formula, space group, system, method, remark, result
LaMg6In4, P-6m2, -, r²SCAN, -, La 5d partial density of states at the Fermi level per eV per La atom 0.64; La 4f partial density of states at the Fermi level per eV per La atom 0.19; In 5s partial density of states at the Fermi level per eV per In atom 0.054; In 5p partial density of states at the Fermi level per eV per In atom 0.51
Ca2PdSn, Amm2, -, r²SCAN, -, small-sphere absorption in water over the 400–700 nm range 25 μm²/μm³; small-sphere absorption in water over the 700–1350 nm range 6.2 μm²/μm³
Na2CeNpTe4, P2/m, -, HSE, -, computed bandgap 1.46 eV
Ba2Ag2SeTeH2, P4mm, -, SCAN, -, electron effective mass m* 0.25 m₀
Pb3CdF8, Pm-3m, -, r2SCAN shifted to the HSE06 gap, -, "threshold energy for direct absorption of 10 per micrometer 6.04 eV; linear absorption coefficient (direct transitions, 589 nm) 0.00 per μm; photovoltaic efficiency limit of a 0.5 μm film from direct optical transitions 0.0 %"
Cu3Co, Pmmm, -, r²SCAN, -, "near-Fermi-level density of states (DOS, window half-width ≈ 0.2 eV) 0.485 states/eV per atom; average band velocity magnitude at EF 4.897 10⁵ m/s; spin polarisation in the vicinity of the Fermi level -41.44 %; Hill shear modulus 56.14 GPa; Hill-averaged Young's modulus 150.1 GPa; largest on-site spin moment 1.938 μ_B"
NaBH4, P42/nmc, holes, HSE06 + spin-orbit coupling, -, thermoelectric power at 900 K and a carrier density of 1e+18 cm⁻³ 839 μV K⁻¹; thermoelectric power at 900 K and a carrier density of 1e+19 cm⁻³ 640 μV K⁻¹; thermoelectric power at 900 K and a carrier density of 1e+20 cm⁻³ 443 μV K⁻¹; thermoelectric power at 900 K and a carrier density of 1e+21 cm⁻³ 251 μV K⁻¹
FeSb4, C2221, -, r²SCAN, -, enthalpy of formation 0.12 eV per atom
Ba2AuGa3Al4, P-4m2, -, r²SCAN, -, minimum gold–aluminum bond distance d_min 2.64 Å; minimum gallium–aluminum bond distance d_min 2.64 Å; minimum barium–gallium bond distance d_min 3.46 Å
NaC2O2, C2/m, -, GGA-PBEsol, -, computed smallest direct gap 2.246 eV
LaInTe2, R3m, -, r²SCAN, -, static dielectric constant κ 29.0
CdZn3S4, P-43m, -, HSE, -, electronic dielectric constant 5.17; refractive index n 2.27; birefringence 0.000; R (below Eg) 0.151; electronic dipole polarizability 23.2 Å³ per formula unit
YCoGe2, Cmcm, -, r²SCAN, -, highest Γ-point phonon frequency without LO–TO splitting 321 cm-1; lowest optical phonon frequency 45 cm-1; in-phase vibration frequency of Y and its periodic replicas 127.2 cm-1
Li2Sb, P-62c, -, r²SCAN, "metallic, and in good metals electrons carry most of the heat", ratio of bulk to shear moduli (K/G) 1.30; longitudinal elastic wave velocity (vl) 4.15 km s⁻¹; transverse sound velocity 2.56 km s⁻¹; Debye velocity 2.82 km s⁻¹; θD 311 K; minimum lattice thermal conductivity 0.71 W m⁻¹ K⁻¹
NaMg4V3O12, I-42d, -, r²SCAN, signs depend on the cell's orientation, e14 -0.10 C/m²; e36 -0.12 C/m²
Li2CuAt3, Cc, -, r2SCAN+rVV10, -, average QTAIM atomic volume of Li 4.2 Å^3; average QTAIM atomic volume of Cu 18.4 Å^3; average QTAIM atomic volume of At 57.5 Å^3
La2CuIn8, P4/mmm, -, r²SCAN, -, DOS at EF 0.41 per eV per atom
Fm-3m Li2O(111) on P42/mnm ZnF2(101), -, -, r2SCAN+rVV10, -, work of separation 0.813 J m-2; shortest interfacial contact distance 1.86 Å; interface dipole barrier -2.06 eV
6H-zinc sulfide, -, Zn_i defect, HSE, further charges may be stable, "zero-phonon line for hole capture in charge state +1 2.33 eV; Franck–Condon shift for hole capture at charge +1 0.85 eV; Eem (radiative h⁺ capture, initial charge +1) 1.48 eV; PL FWHM (300 K, hole capture, initial charge +1) 0.52 eV"
calcium bismuth tantalate, C2/m, -, r²SCAN, -, magnitude of the Bi quadrupole coupling constant 522 MHz; highest nuclear quadrupole resonance frequency of bismuth 87.0 MHz; electric field gradient Vzz at Ta -11.1 ×10²¹ V/m²; electric field gradient asymmetry η at the tantalum nucleus 0.35; magnitude of the Ta quadrupole coupling constant 852 MHz; highest nuclear quadrupole resonance frequency of tantalum 180 MHz
Pu2C3-type yttrium sesquicarbide, -, "(110) slab, terminated by 2 C, with C beneath", r²SCAN, -, vacuum work function 3.69 eV
Ba6TeS5, C2/m, -, r2SCAN+rVV10, -, E_above_hull 27 meV per atom; cohesive energy per atom 4.97 eV per atom; density 4.48 g/cm3; formation enthalpy with spin-orbit coupling -2.365 eV per atom
SrMo(BO3)2, R-3, -, r2SCAN+U, -, 300 K effective density of valence-band states NV 9.4e+20 cm^-3; splitting between the top valence band and the next same-spin band 0.00 eV; energy spacing ΔE between the α- and β-spin valence-band tops 1.36 eV
wurtzite aluminum nitride, -, (Ga_Al + S_N) complex, r²SCAN, -, association energy (energy released on pairing) for Ga_Al[0] + S_N[+] ⇌ (Ga_Al-S_N)[+] 0.15 eV; association energy (energy released on pairing) for Ga_Al[0] + S_N[0] ⇌ (Ga_Al-S_N)[0] 0.27 eV